First-principles data

We ran WC on the YCu₄Al₂(101) surface (space group I4/mmm) (11.9 Å film) and found that its N(E) within ~0.2 eV of EF is 0.347 states/eV per atom.
We ran HSE06 hybrid DFT on Y₄SnSbSe₂ (space group P2/m) and found that its formation energy from the elements is -1.58 eV/atom.
We ran DD-RSH-CAM on O vacancy in β-Li3TaO4 (space group C2/c) (site 8f at 0.2 0.12 0.37) (remark: further charges may be stable) and found that its trap level Et − Ev (-1/-2) is 6.72 eV and its trap depth Ec − Et (-1/-2) is 1.23 eV.
When AgAuPbO₂ (space group C2/c) is calculated with LAK, the computed Eg^dir is 1.391 eV.
When Sc6RhPd5 (space group Cmmm) is calculated with r2SCAN meta-GGA, the imaginary dielectric function ε2 (interband only) at 0.5 eV is 23, the imaginary dielectric function ε2 (interband only) at 0.75 eV is 18, the imaginary dielectric function ε2 (interband only) at 1 eV is 16, the imaginary dielectric function ε2 (interband only) at 1.25 eV is 8.2, the imaginary dielectric function ε2 (interband only) at 1.5 eV is 6.0 and the imaginary dielectric function ε2 (interband only) at 2 eV is 5.9.
When the (0001) surface of PbSb2O6-type CaSb2O6 (space group P-31m) is calculated with r2SCAN+rVV10, the surface IP is 5.68 eV.
When Al on Mg's site in MgCdGe2As4 (space group I-4) is calculated with r2SCAN+rVV10 with HSE06 band edges (remark: further charges may be stable), the trap level Et − Ev (+1/0) is 1.10 eV and the donor ionization energy (+1/0) is 0.01 eV.
When Rh₅SnSi (space group P4/mmm) is calculated with r2SCAN meta-GGA, the per-atom electron population of the occupied Rh(4d) states is 8.3, the occupied Rh 4d band centre relative to EF is -2.57 eV, the per-atom electron population of the occupied Sn(5s) states is 1.3, the occupied Sn 5s band centre relative to EF is -8.54 eV, the per-atom electron population of the occupied Sn(5p) states is 2.5 and the occupied Sn 5p band centre relative to EF is -4.29 eV.